Task: estimate the DFT (r2SCAN) result for a neutral vacant Zr site in strontium scandium zirconium oxide Sr2ScZrO6 [P21/c] (40-atom host supercell).
Answer: mean density of states in a window of roughly ±0.4 eV centred on EF 0.992 states/eV per atom

Task: estimate the r²SCAN+SOC result for the tungsten boride W3B2 [P4/mbm].
Answer: mean density of states in a window of roughly ±0.4 eV centred on EF 0.415 states/eV per atom